First-principles data

- TiSSe4O12 (space group P-1): r²SCAN unit cell volume 248.8 Å³, number of formula units Z 1
- VYO4 (space group I4_1/amd, no. 141): SevenNet-0+D3(BJ) (machine-learned potential) volume of the conventional unit cell 326.4 Å³, number of formula units Z 4